DFT results

crystal	symmetry	case	functional	remark	result
SnPbGe₂Te₄(113̄) surface	Cm	-	r2SCAN+rVV10	-	surface energy per unit area 0.36 J/m2
orthorhombic As₂SO₆(001) covered by cubic ZrN(100)	-	-	r2SCAN+rVV10	this method failed a lab check: work of separation	ideal work of separation (W_sep) 0.95 J/m2
CuLaC	C2/m	-	r²SCAN	-	imaginary dielectric function ε2 (interband only) at 0.5 eV 56; imaginary dielectric function ε2 (interband only) at 0.75 eV 30; imaginary dielectric function ε2 (interband only) at 1 eV 23; imaginary dielectric function ε2 (interband only) at 1.25 eV 18; imaginary dielectric function ε2 (interband only) at 1.5 eV 14; imaginary dielectric function ε2 (interband only) at 2 eV 9.1
Te₂Se	P6₃mc	H in an interstitial position, in the growth limit that most favours this defect	r2SCAN+rVV10 with HSE06 band edges	further charges may be stable	E_form (EF at midgap) 1.05 eV
SrSiO3	Pna21	at 600 K	r²SCAN	-	median speed of the phonons responsible for heat conduction along the easiest heat-flow direction 2.4 km s⁻¹; median lifetime of phonons carrying heat along the best-conducting direction 3.3 ps
Sc₃S₄	Cmmm	start: r²SCAN	G₀W₀@r2SCAN	-	quasiparticle residue ZF at the Fermi surface in G₀W₀ starting from r2SCAN 0.63; reduction in band dispersion at EF by G₀W₀ corrections to r²SCAN -2 %; occupied quasiparticle bandwidth from one-shot GW on r2SCAN 1.13 eV
BiSc(BO3)2	R-3	electrons	r2SCAN + SOC	-	thermopower S with 1e+18 carriers/cm³ at 600 K -746 μV K⁻¹; thermopower S with 1e+19 carriers/cm³ at 600 K -548 μV K⁻¹; thermopower S with 1e+20 carriers/cm³ at 600 K -351 μV K⁻¹; thermopower S with 1e+21 carriers/cm³ at 600 K -165 μV K⁻¹
monoclinic zirconium(IV) oxide	-	Ca–Al complex (Ca_Zr–Al_Zr)	HSE	the host may rearrange around Al_Zr–Ca_Zr(0); the host may rearrange around Ca_Zr(0)	association energy for neutral pair from neutral constituents (isolated defects minus complex) 1.26 eV
AlIrZr	Pnma	-	r²SCAN	-	unscreened free-carrier plasma energy ħω_p 3.55 eV; minimum unscreened plasma energy over polarizations 2.88 eV; lowest plasmon frequency 18.51 eV; total solar absorptance of an opaque surface 43 %; VLT (10 nm film) 24 %; width of the hyperbolic region 0.00 eV
Co₂LiO₄	P2/m	-	r2SCAN+U	-	centroid of the Li-projected phonon DOS 294 cm^-1; centroid of the Co-projected phonon DOS 356 cm^-1; centroid of the O-projected phonon DOS 505 cm^-1
NiIrMnTi	Pmmm	-	GGA-PBEsol	not the ground state; doubtful: it relaxed to a cell whose proportions differ from the given one's by over 8%	volume per atom 12.7 Å³/atom
1T-NbSe2	P-3m1	-	r2SCAN+rVV10	-	interlayer sliding barrier 2.99 meV/Å^2; sliding energy barrier (higher value if there are two interlayer gaps) 2.99 meV/Å^2
SnIn₂ZnP₄	I4̄	-	r2SCAN+rVV10	-	heat of formation -0.31 eV atom⁻¹
FeTaSe3	Cmc21	-	HSE	-	calculated minimum direct band gap 0.34 eV
Cu₆La₂Si₃	P6̄2m	-	r²SCAN	-	bulk elastic modulus 100 GPa
SnSc₂Po₄	C2/m	-	r2SCAN+rVV10	-	dNN(Sc–Po) 2.97 Å; dNN(Sn–Po) 3.22 Å
La₃LiB₂O₈	P3̄m1	-	r²SCAN	-	energy separation between the two highest valence bands 0.00 eV
CeEuV2O8	I-4m2	151Eu Mössbauer spectrum	r²SCAN	-	Eu isomer shift relative to EuF₃ -4.5 mm/s
TiOS	P2₁3	-	r2SCAN+rVV10	-	crystallographic density Dx 4.05 g/cm^3; formation energy ΔEcp relative to the most competing phases 80 meV/atom; cohesive energy Ec 5.98 eV atom⁻¹
orthoferrite EuFeO3	Pnma	-	r2SCAN+U	-	electron m* (∥ c) 8.2 m_0; me* along b 10 m_0; electron effective mass me* along the a direction 12 m_0
VMo₂Se₂Te₄	P3m1	-1% (0001) biaxial strain	revTPSS	-	magnetic moment 0.11 Bohr magnetons per atom
ZnMgSi₂O₆	C2/c	-	r2SCAN+rVV10	-	conduction-band effective mass 0.47 m_0
FeMnB	Pnma	-	r²SCAN	-	magnetic moment 1.54 Bohr magnetons per atom
wurtzite gallium monoarsenide	P6₃mc	(112̄0) in-plane biaxial strain of +3%, no out-of-plane cell relaxation	Tersoff (force field)	-	lowest optical phonon frequency at Γ (imaginary shown as negative) 91.97 cm^-1